Crystal, Symmetry, Method, Result
magnesium rhodium platinum silicide Mg2RhPt3Si4, P-4m2, r²SCAN, free-carrier plasma frequency 4.63 eV; rms Fermi velocity ⟨v_F²⟩^(1/2) 6.43 ×10⁵ m/s; ρλ 15.5 ×10⁻¹⁶ Ω m²; lowest free-carrier plasma energy 3.25 eV; maximum plasma frequency 5.18 eV; ρ_0λ along the best axis 12.2 ×10⁻¹⁶ Ω m²
VSb(SeO3)4, P21/c, r²SCAN shifted to the HSE06 gap, static index of refraction (electronic only) 1.85; high-frequency dielectric constant 3.41; index of refraction n for 589 nm light 1.89; Δn (long-wavelength limit) 0.016; Δn at 589 nm 0.021; reciprocal dispersive power 26
Sc-Zr-Zn compound ScZr4Zn, P4/mmm, r²SCAN, free-carrier plasma frequency 3.30 eV; rms Fermi velocity ⟨v_F²⟩^(1/2) 2.98 ×10⁵ m/s; ρλ 14.5 ×10⁻¹⁶ Ω m²; lowest free-carrier plasma energy 2.52 eV; maximum plasma frequency 3.63 eV; ρ_0λ along the best axis 12.1 ×10⁻¹⁶ Ω m²
Nb-Co-Rh-Cu compound NbCoRhCu, F-43m, r²SCAN, Cu 3d electron count per atom (filled states) 9.7; centre of gravity of the occupied Cu 3d states with respect to the Fermi energy -2.68 eV